As3 Ga4 In1 Sb2 (#160)
functional: HISS
conventional cell volume (hexagonal axes): 775.8 Å³
number of formula units Z: 3

Ag6 Mo1 (#225)
functional: MACE-MPA-0 (machine-learned potential)
conventional cell volume (Z = 4): 549.5 Å³

Ti (#225)
functional: r2SCAN
conventional cell volume (4 atoms): 69.71 Å³
volume per atom: 17.43 Å³

AlB2-type UB2
functional: r2SCAN
conventional cell volume: 32.98 Å³
number of atoms in the cell: 3

KBiS2 (R-3m)
functional: SevenNet-l3i5+D3(BJ) (machine-learned potential)
conventional cell volume (hexagonal axes, Z = 3): 319.7 Å³

B6 Ta2 Zr1 (#191)
functional: r2SCAN
conventional cell volume (Z = 1): 85.14 Å³
volume per atom: 9.460 Å³

Bi1 O2 Rb1 (#15)
functional: r2SCAN
conventional cell volume: 344.6 Å³
number of formula units Z: 4

Bi1 Ca1 Sn2 (#63)
functional: r2SCAN+rVV10
conventional cell volume (Z = 4): 459.0 Å³